Computed values

DFT-r2SCAN gives SrPtRhO6 in P312 an average volume per atom of 14 Å^3/atom.

DFT-r2SCAN predicts that BaIn2Si2 in Cmcm has a Re(ε) at 633 nm of 17 and an imaginary relative permittivity (2nk) at 633 nm of 22.

DFT-r2SCAN predicts that Al3CrS6 in R3 has a pressure derivative of the band gap of 2.7 meV/GPa, a theoretical band gap volume deformation potential of -0.21 eV, a theoretical rate of change of the minimum vertical gap with the natural logarithm of volume of 0.35 eV, a d(log moment)/d(log volume) of 0.24 and a bulk modulus of 78.6 GPa.

DFT-r2SCAN predicts that a (112)-oriented surface of BaMnAsF in P4/nmm (BaAs termination above Mn2F2) has a site-projected magnetic moment of the outermost Mn atoms of 3.89 μ_B.

r²SCAN+rVV10 gives Sb2TeS2 in R3m a minimum site-exchange energy of two unlike atoms of 0.86 eV.

r²SCAN+U gives Mg30CoAlO32 in P4/mmm a bulk modulus of 168 GPa.

DFT-r2SCAN gives Ba3SrRu2O9 in C2/c a modulus of the ruthenium nuclear quadrupole coupling e²Qq/h of 22.4 MHz and a max. NQR freq. (Ru) of 6.35 MHz.

DFT-r2SCAN predicts that Mg3AuAl3Si2 in P-62m has an imaginary part of the dielectric constant due to interband transitions at 3 eV of 34 and an imaginary part of the dielectric constant due to interband transitions at 5 eV of 6.0.

DFT-r2SCAN predicts that ordered ScGa0.25Al0.75 in R-3m has a bulk modulus of 82 GPa.

r²SCAN+rVV10 gives P4/nmm LaCuOS (102) with a Pm-3m KMgF3 (100) overlayer, fit 2 a work of separation of 0.917 J/m2, a minimum interfacial distance of 2.02 angstrom and an interfacial dipole energy of 0.0191 eV.

r²SCAN+rVV10 gives MgHg2Cl6 in P-1 a 5d orbital population per Hg atom (occupied states) of 9.9, an occupied Hg 5d band center relative to the valence band maximum of -5.30 eV, a 3p orbital population per Cl atom (occupied states) of 5.6 and an occupied Cl 3p band center relative to the valence band maximum of -1.77 eV.

DFT-r2SCAN gives Zr2Mn5Sn3 in Cm an average volume per atom of 19 Å^3/atom.

DFT-r2SCAN predicts that Y2Pd5Si2 in P4/mmm has a density of states within about 0.2 eV of the Fermi energy of 0.317 states/eV per atom, a Hill-averaged shear modulus G_H of 59.36 GPa, a VRH-averaged elastic modulus E of 156.0 GPa, a C11 of 193.4 GPa, a C12 of 105.6 GPa and a C13 of 113.2 GPa.

DFT-r2SCAN gives BaCa2LaIr in P4/mmm a Ba 5d projected DOS at the Fermi level (states/eV per Ba atom) of 1.36, a Ca 3d projected DOS at the Fermi level (states/eV per Ca atom) of 0.36, a La 5d projected DOS at the Fermi level (states/eV per La atom) of 0.90, a La 4f projected DOS at the Fermi level (states/eV per La atom) of 0.073 and an Ir 5d projected DOS at the Fermi level (states/eV per Ir atom) of 0.18.

r²SCAN+U predicts that Sr6UO8 in Fm-3m has a K/μ of 1.67, a P-wave velocity V_P of 5.31 km s⁻¹, a shear-wave speed c_s of 3.07 km s⁻¹, a v_m of 3.40 km s⁻¹, a θ_Debye of 386 K and a κ_min of 0.92 W/m·K.

r²SCAN+rVV10 gives Fm-3m Ir(100) on Pnma YScO3(100), fit 2 a minimum interfacial distance of 2.05 angstrom and an interfacial dipole energy of 1.95 eV.